First-principles data

- ThBi (P4/nmm), (110) surface: optB86b-vdW work function 3.72 eV